Calculated properties

Calculations on Cs₂PdNp₃O₁₂ (#166) with r2SCAN yield an atomic volume of 17.4 Å^3/atom.

Calculations on Ca2P2S6 (P21/c) (at 600 K) with r2SCAN yield an ω at 50% κph accumulation of 44 cm-1 and an ω at 90% κph accumulation of 131 cm-1.

With r²SCAN+rVV10 shifted to the HSE06 gap, we obtain for LiTl₂PSe₄ (#82) a static index of refraction (electronic only) of 2.67, an optical permittivity ε_opt of 7.12, a refractive index at 589 nm of 2.97, a long-wavelength Δn of 0.091, a birefringence at a wavelength of 589 nm of 0.108 and an optical absorption edge at 1 μm⁻¹ (direct transitions only) of 2.49 eV.

Calculations on Y(CN2)F (P21/m) with r2SCAN yield a root mean square displacement (RMSD) of Y along the crystallographic a axis at 298 K of 0.071 Å, an rms displacement u_rms of Y along [010] at T = 298 K of 0.063 Å, a r.m.s. amplitude of thermal vibration of Y along the c-axis at T = 298 K of 0.075 Å, a root mean square displacement (RMSD) of C along the crystallographic a axis at 298 K of 0.067 Å, an rms displacement u_rms of C along [010] at T = 298 K of 0.082 Å and a r.m.s. amplitude of thermal vibration of C along the c-axis at T = 298 K of 0.084 Å.

Calculations on BaIn₂Te₂S₂ (#66) with r²SCAN+rVV10 yield a shortest In–S bond length of 2.48 Å, a shortest In–Te bond length of 2.80 Å and a shortest Ba–S bond length of 3.41 Å.

With r2SCAN, we obtain for LiGd3SiS7 (P63) an E_above_hull of 0.0 meV/atom, a cohesive energy of 5.15 eV atom⁻¹ and a density of 4.96 g cm⁻³.

Calculations on Cs₂PbSn₂S₄ (#12) with r²SCAN+rVV10 yield an average electron effective mass of 0.57 mₑ.

With r2SCAN, we obtain for the 119Sn Mössbauer spectrum of ErMgSn (I4/mmm) a tin isomer shift referenced to SnO₂ or CaSnO₃ of 1.81 mm/s, a nuclear quadrupole splitting of Sn of -0.54 mm/s, a Vzz at the Sn nucleus of 6.49 ×10²¹ V/m² and a quadrupole asymmetry parameter for tin of 0.00.

Calculations on a neutral H interstitial (Hᵢ) in ZrTi₃Fe₄ (#123) (32-atom simulation cell) with PBEsol yield an average DOS within approximately ±0.4 eV of the Fermi level of 0.608 states/eV per atom, a spin polarization P close to the Fermi level of 4.55 %, a total magnetic moment per cell of 0.624 Bohr magnetons and a maximum site-projected spin moment of 0.244 Bohr magnetons.

Calculations on C₁₆H₁₂N₂O₂ (#2) with r²SCAN+rVV10 yield a phonon free energy at 50 K of 211 meV/atom, a phonon free energy at 100 K of 210 meV/atom, a phonon free energy at 200 K of 205 meV/atom, a phonon free energy at 298 K of 198 meV/atom, a phonon free energy at 600 K of 157 meV/atom and a phonon free energy at 1000 K of 67 meV/atom.

Calculations on hafnium ditelluride (#166) with HSE06+D3(BJ) yield a min. optical phonon freq. at Γ (imag. as negative) of 96.89 cm-1.

Calculations on NdMn2 (Ama2) with r2SCAN yield a ρ × λ (worst axis) of 43.0 ×10⁻¹⁶ Ω m² and a current spin polarization of -43 %.

Calculations on a neutral Zr vacancy in C15 ZrFe2 (Fd-3m) (Zr-rich) with r2SCAN yield a formation energy before geometry optimization of 3.87 eV and a total moment difference (final − initial) of -0.9 Bohr magnetons.

Calculations on the (010) surface of SrAgBiSe3 (P21/m) (8.4 Å film) with rev-vdW-DF2 yield an E_vac − E_CBM of 4.06 eV.

With r2SCAN, we obtain for Sr₅Pd₂Ga (#140) a Fermi-level DOS projected onto Sr 4d orbitals (per eV per Sr atom) of 0.28, a Fermi-level DOS projected onto Pd 4d orbitals (per eV per Pd atom) of 0.046, a Fermi-level DOS projected onto Ga 4s orbitals (per eV per Ga atom) of 0.034 and a Fermi-level DOS projected onto Ga 4p orbitals (per eV per Ga atom) of 0.40.

With r²SCAN+rVV10, we obtain for C₈H₁₈N₂O₄ (#2) a linear pressure coefficient of Eg of -34.2 meV/GPa, a calculated volumetric deformation potential of the energy gap of 0.57 eV, a calculated aV (lowest direct gap) of 0.99 eV and an incompressibility K of 16.8 GPa.

Calculations on Li2CN2 (I4/mmm) with r2SCAN yield a calculated band gap of 4.06 eV.

Calculations on W at the Hf position (WHf) in HfTiGa₂ (#123) (site fraction 1/8) with r²SCAN+SOC (remark: doubtful: it includes the strain energy of another functional's geometry) yield a substitution energy of 1.27 eV.

Calculations on a-Ge-Se-As (35 at.% Se and 30 at.% As, balance Ge) with r²SCAN with HSE06's shift (remark: a learned potential made the glass) yield a refractive index at 1550 nm of 3.500.

Calculations on CrB-type strontium monogermanide (#63) with r2SCAN yield an electron–phonon coupling constant λ of 0.21, a proportion of the total e-ph coupling strength λ carried by the three lowest-lying branches of 27 %, a critical temperature for superconductivity of 0.00 K, an anisotropic superconducting transition temperature of 0.00 K, a Sommerfeld constant γ including the electron-phonon factor (1 + λ) of 1.4 mJ/(K² mol of formula units) and a total density of states at EF (spin up + spin down) of 0.25 per eV per atom.

Calculations on LaGdS₃ (#62) with r2SCAN yield a Curie–Weiss θ of -6.3 K.

Calculations on nickel arsenide in contact with CdZnTe₂(110) with r²SCAN with HSE06 band edges (remark: this method failed a lab check: a barrier's change between two contacts on one III–V crystal; this method failed a lab check: a barrier's change between two nitrides or other such compounds on Si or Ge) yield a barrier height ΦBn of 0.736 eV and a barrier height ΦBp of 0.741 eV.

Calculations on Rh₂PtAl (#65) with r2SCAN yield a bare conduction-electron plasma energy Ep of 6.86 eV, a minimum Drude plasma frequency over polarization directions of 6.04 eV, a plasmonic quality factor −ε1/ε2 at 633 nm of 0.63, a solar absorptance αs (opaque) of 29 %, a luminous transmittance of a 10 nm thick film of 22 % and a width of the photon-energy range with hyperbolic dispersion of 0.00 eV.

With r2SCAN, we obtain for FeCoRh₄ (#123) a shortest Co–Rh bond length of 2.57 Å and a shortest Fe–Rh bond length of 2.58 Å.

Calculations on MgTi₄N₅ (#87) with r²SCANh yield a calculated band gap of 0.00 eV.

With r2SCAN, we obtain for CsPuSF₂ (#63) a Fermi-level DOS projected onto Pu 6d orbitals (per eV per Pu atom) of 0.015, a Fermi-level DOS projected onto Pu 5f orbitals (per eV per Pu atom) of 0.089, a Fermi-level DOS projected onto S 3p orbitals (per eV per S atom) of 0.007 and a Fermi-level DOS projected onto F 2p orbitals (per eV per F atom) of 0.00.

Calculations on double perovskite Sr₂CdWO₆(001) surface (#14) (outermost layer a half-occupied layer of Sr, subsurface O) with r2SCAN yield an outward relaxation of surface Sr atoms relative to the slab center of -0.41 Å.

With PBEsol, we obtain for YGa₃Al₂N₆ (#115) a static dielectric constant of 11.3.

Calculations on CaCu₂Ga₂ (#129) with r2SCAN yield a CIELAB lightness L* of 89, an a* of -2, a CIE 1976 b* coordinate of 6 and a CIE 1976 a,b chroma of 7.

With r2SCAN, we obtain for YScMgIn (#216) a bare conduction-electron plasma energy Ep of 2.70 eV, a position of the lowest plasmon resonance of 12.42 eV, a plasmonic quality factor −ε1/ε2 at 633 nm of 0.07, a solar absorptance αs (opaque) of 45 %, a luminous transmittance of a 10 nm thick film of 25 % and an average interband dielectric loss factor ε″ over the 800–2500 nm band of 29.

Calculations on MnGaAlO4 (Cmcm) with r²SCAN with spin–orbit coupling yield a magnetic anisotropy constant K of 0.052 MJ/m³ and an E_MAE of 0.026 meV per magnetic atom.

With r2SCAN, we obtain for Mo₃Al₂Si₄ (#5) (remark: metallic, and in good metals electrons carry most of the heat) a Wiedemann–Franz estimate of κe at T = 300 K of 13 W/m-K, a Pugh's ductility index (B/G) of 1.35, a vl of 8.10 km/s, a shear sound velocity of 4.94 km/s, an average acoustic velocity of 5.46 km/s, a ΘD of 676 K and a minimum lattice thermal conductivity κ_min of 1.7 W/m-K.